La₂MgPtSe₅ (space group P2₁) was studied in PET-MAD, harmonic, at constant volume, on a structure that the potential relaxed and DFT didn't, where its MLIP harmonic C_V(298 K) equals 216.0 J/(mol K).
Ba₈RhCuAu₂ (space group P2/m) was studied in r²SCAN, where its ΔE_hull equals 22 meV atom⁻¹, its atomization energy per atom equals 3.05 eV atom⁻¹, its N(E_F) equals 0.61 per eV per atom, its Sommerfeld parameter γ from the bare DOS at E_F equals 17.3 mJ/(mol K²), its density ρ equals 4.93 g/cm³ and its formation energy per atom including spin-orbit coupling equals -0.339 eV atom⁻¹.